Computed values

According to HSE06, Rb2GaSb2 (space group Pnma) has a calculated band gap of 1.46 eV.

According to r2SCAN, Ti2W3As4 (space group Cm) has an interband ε2 (0.5 eV) of 65, an interband ε2 (0.75 eV) of 43, an interband ε2 (1 eV) of 39, an interband ε2 (1.25 eV) of 30, an interband ε2 (1.5 eV) of 24 and an interband ε2 (2 eV) of 21.

At the MS1 level, TiGaAl (space group P-6m2) shows an energy of formation of -0.34 eV/atom.

According to r2SCAN, Bi3TiTaO9 (space group P2_1) has a hydrostatic bulk modulus of 77.6 GPa.